Calculated properties

We ran DFT (r2SCAN) on the (Ca_Zr + Zr_Ca) defect complex in Ca2ZrO4 in Pbam (charge: 0) and found that its ΔE for site exchange of a nearby atom pair is 1.19 eV. We ran DFT (r2SCAN) on the (Ru_Si + Si_Ru) defect complex in Ru2Si in Pnma (charge: 0) and found that its ΔE for site exchange of a nearby atom pair is 1.59 eV. When Ca and Fe on each other's sites in Ca2Fe3O8 in P-1 (charge: 0) is calculated with r²SCAN+U, the ΔE for site exchange of a nearby atom pair is 2.41 eV. We ran DFT (r2SCAN) on the (Cu_Zn + Zn_Cu) defect complex in CuZn2AlSe4 in I-42m (charge: 0) and found that its ΔE for site exchange of a nearby atom pair is 0.28 eV.